With r²SCAN + spin-orbit coupling, we obtain for electrons in the conduction band of O4SeTe (Cc) a peak relaxation-time-normalized power factor at 300 K of 17 ×10¹⁰ W/(m K² s), a peak relaxation-time-normalized power factor at 600 K of 37 ×10¹⁰ W/(m K² s) and a peak relaxation-time-normalized power factor at 900 K of 54 ×10¹⁰ W/(m K² s). With r²SCAN + spin-orbit coupling, we obtain for electrons in the conduction band of Sc2Te3 (R-3) (remark: The undoped crystal's own electrons and holes change the coefficient by 10 μV/K or more up to 10¹⁹ per cm³ at 300 K, up to 10²⁰ at 600 K and up to 10²⁰ at 900 K, and the second set's often at heavier doping and lower temperature too. Those values, of which some even have their sign reversed, hang on the gap, and on giving electrons and holes the same relaxation time. r2SCAN usually makes a gap too narrow. HSE06 gives these bands a gap of 0.56 eV) a peak relaxation-time-normalized power factor at 300 K of 25 ×10¹⁰ W/(m K² s), a peak relaxation-time-normalized power factor at 600 K of 34 ×10¹⁰ W/(m K² s) and a peak relaxation-time-normalized power factor at 900 K of 36 ×10¹⁰ W/(m K² s). Calculations on holes in the valence band of Li2Sb (P-62c) with r²SCAN + spin-orbit coupling (remark: The undoped crystal's own electrons and holes change the coefficient by 10 μV/K or more up to 10²¹ per cm³ at 300 K, up to 10²¹ at 600 K and up to 10²¹ at 900 K, and the second set's often at heavier doping and lower temperature too. Those values, of which some even have their sign reversed, hang on the overlap, and on giving electrons and holes the same relaxation time. r2SCAN can close a real gap. HSE06 gives these bands no gap) yield a peak relaxation-time-normalized power factor at 300 K of 2.1 ×10¹⁰ W/(m K² s) and a peak relaxation-time-normalized power factor at 600 K of 0.037 ×10¹⁰ W/(m K² s). With HSE06 + spin-orbit coupling, we obtain for electrons in the conduction band of B6Ba2CaO12 (R-3c) a peak relaxation-time-normalized power factor at 300 K of 3.2 ×10¹⁰ W/(m K² s), a peak relaxation-time-normalized power factor at 600 K of 8.7 ×10¹⁰ W/(m K² s) and a peak relaxation-time-normalized power factor at 900 K of 14 ×10¹⁰ W/(m K² s). Calculations on holes in the valence band of F2O6P2Ti (P-3m1) with HSE06 + spin-orbit coupling yield a peak relaxation-time-normalized power factor at 300 K of 9.7 ×10¹⁰ W/(m K² s), a peak relaxation-time-normalized power factor at 600 K of 18 ×10¹⁰ W/(m K² s) and a peak relaxation-time-normalized power factor at 900 K of 24 ×10¹⁰ W/(m K² s). With r²SCAN + spin-orbit coupling, we obtain for electrons in the conduction band of Ga3Ru (P42/mnm) (remark: The undoped crystal's own electrons and holes change the coefficient by 10 μV/K or more up to 10¹⁸ per cm³ at 600 K and up to 10²⁰ at 900 K, and the second set's often at heavier doping and lower temperature too. Those values, of which some even have their sign reversed, hang on the gap, and on giving electrons and holes the same relaxation time. HSE06 gives these bands a gap of 0.80 eV) a peak relaxation-time-normalized power factor at 300 K of 14 ×10¹⁰ W/(m K² s), a peak relaxation-time-normalized power factor at 600 K of 30 ×10¹⁰ W/(m K² s) and a peak relaxation-time-normalized power factor at 900 K of 39 ×10¹⁰ W/(m K² s). Calculations on electrons in the conduction band of BaMg2O3 (Immm) with HSE06 + spin-orbit coupling yield a peak relaxation-time-normalized power factor at 300 K of 4.1 ×10¹⁰ W/(m K² s), a peak relaxation-time-normalized power factor at 600 K of 13 ×10¹⁰ W/(m K² s) and a peak relaxation-time-normalized power factor at 900 K of 25 ×10¹⁰ W/(m K² s). Calculations on holes in the valence band of Ca2(C2O4)Cl2·2H2O (C2/m) with r²SCAN + spin-orbit coupling (remark: The holes are so heavy that they may hop rather than move in bands, which the calculation assumes) yield a peak relaxation-time-normalized power factor at 300 K of 16 ×10¹⁰ W/(m K² s), a peak relaxation-time-normalized power factor at 600 K of 16 ×10¹⁰ W/(m K² s) and a peak relaxation-time-normalized power factor at 900 K of 15 ×10¹⁰ W/(m K² s). Calculations on holes in the valence band of AlAs3In2 (I-4m2) with r²SCAN + spin-orbit coupling (remark: The undoped crystal's own electrons and holes change the coefficient by 10 μV/K or more up to 10¹⁸ per cm³ at 900 K, and the second set's often at heavier doping and lower temperature too. Those values hang on the gap, and on giving electrons and holes the same relaxation time. r2SCAN usually makes a gap too narrow. HSE06 gives these bands a gap of 1.03 eV) yield a peak relaxation-time-normalized power factor at 300 K of 7.9 ×10¹⁰ W/(m K² s), a peak relaxation-time-normalized power factor at 600 K of 27 ×10¹⁰ W/(m K² s) and a peak relaxation-time-normalized power factor at 900 K of 50 ×10¹⁰ W/(m K² s). Calculations on electrons in the conduction band of AuBaSeTe2Y (Cmcm) with HSE06 + spin-orbit coupling yield a maximum PF/τ at 600 K with a Seebeck coefficient of at least 100 μV/K in magnitude of 12 ×10¹⁰ W/(m K² s). With r²SCAN + spin-orbit coupling, we obtain for holes in the valence band of As2Zr (Pnma) (remark: The undoped crystal's own electrons and holes change the coefficient by 10 μV/K or more up to 10²⁰ per cm³ at 300 K, up to 10²¹ at 600 K and up to 10²¹ at 900 K, and the second set's often at heavier doping and lower temperature too. Those values, of which some even have their sign reversed, hang on the overlap, and on giving electrons and holes the same relaxation time. r2SCAN can close a real gap. HSE06 gives these bands no gap) a peak relaxation-time-normalized power factor at 300 K of 3.3 ×10¹⁰ W/(m K² s), a peak relaxation-time-normalized power factor at 600 K of 6.6 ×10¹⁰ W/(m K² s) and a peak relaxation-time-normalized power factor at 900 K of 8.2 ×10¹⁰ W/(m K² s). With HSE06 + spin-orbit coupling, we obtain for holes in the valence band of ordered SrSe0.2S0.8 (C2/m) a peak relaxation-time-normalized power factor at 300 K of 6.3 ×10¹⁰ W/(m K² s), a peak relaxation-time-normalized power factor at 600 K of 18 ×10¹⁰ W/(m K² s) and a peak relaxation-time-normalized power factor at 900 K of 30 ×10¹⁰ W/(m K² s). With r²SCAN + spin-orbit coupling, we obtain for electrons in the conduction band of AgIn2PSe2 (I-4m2) (remark: The undoped crystal's own electrons and holes change the coefficient by 10 μV/K or more up to 10¹⁸ per cm³ at 600 K and up to 10¹⁸ at 900 K, and the second set's often at heavier doping and lower temperature too. Those values hang on the gap, and on giving electrons and holes the same relaxation time. r2SCAN usually makes a gap too narrow. HSE06 gives these bands a gap of 0.81 eV) a peak relaxation-time-normalized power factor at 300 K of 0.93 ×10¹⁰ W/(m K² s), a peak relaxation-time-normalized power factor at 600 K of 2.6 ×10¹⁰ W/(m K² s) and a peak relaxation-time-normalized power factor at 900 K of 5.0 ×10¹⁰ W/(m K² s). With r²SCAN + spin-orbit coupling, we obtain for holes in MgB2C2 (Cmce) (remark: The undoped crystal's own electrons and holes change the coefficient by 10 μV/K or more up to 10¹⁸ per cm³ at 900 K, and the second set's often at heavier doping and lower temperature too. Those values hang on the gap, and on giving electrons and holes the same relaxation time. r2SCAN usually makes a gap too narrow. HSE06 gives these bands a gap of 1.85 eV) a maximum PF/τ at 300 K with a Seebeck coefficient of at least 100 μV/K in magnitude of 22 ×10¹⁰ W/(m K² s). With HSE06 + spin-orbit coupling, we obtain for electrons in K2U2O7 (P21/c) a peak relaxation-time-normalized power factor at 300 K of 8.3 ×10¹⁰ W/(m K² s), a peak relaxation-time-normalized power factor at 600 K of 19 ×10¹⁰ W/(m K² s) and a peak relaxation-time-normalized power factor at 900 K of 24 ×10¹⁰ W/(m K² s). With r²SCAN + spin-orbit coupling, we obtain for holes in the valence band of B6O18ScSr6Y (R-3) (remark: The holes are so heavy that they may hop rather than move in bands, which the calculation assumes) a peak relaxation-time-normalized power factor at 300 K of 8.2 ×10¹⁰ W/(m K² s), a peak relaxation-time-normalized power factor at 600 K of 8.0 ×10¹⁰ W/(m K² s) and a peak relaxation-time-normalized power factor at 900 K of 7.4 ×10¹⁰ W/(m K² s).